Calculated properties

VSnSe4 (P2/m) by PBE+D3(BJ) => volume of the conventional unit cell (6 atoms) 134.3 Å³
Mg3SiS (Imma) by DFT (r2SCAN) => volume of the conventional unit cell 428.4 Å³, number of atoms in the cell 20, volume per atom 21.42 Å³
Sr2HfTiO6 (P4/mmm) by DFT-PBEsol (remark: doubtful: the cells may differ in a second way, such as a distortion that only some of them made, so their differences needn't come from the stated change) => volume of the conventional unit cell 128.2 Å³, number of formula units Z 1
Al5N3PAs (Imm2) by DFT (r2SCAN) => volume of the conventional unit cell 280.8 Å³, number of atoms in the cell 20, volume per atom 14.04 Å³
NiSn (Pmmn) by SCAN+rVV10 => volume of the conventional unit cell (Z = 2) 64.89 Å³
SrNiCd2 (Cmcm) by DFT (r2SCAN) => volume of the conventional unit cell (16 atoms) 365.8 Å³, volume per atom 22.86 Å³
AuPb4P2 (C2/m) by DFT (r2SCAN) => volume of the conventional unit cell 393.1 Å³, number of atoms in the cell 14
Ba2PbSbO6 (C2/m) by DFT (r2SCAN) => volume of the conventional unit cell (Z = 2) 310.0 Å³, volume per atom 15.50 Å³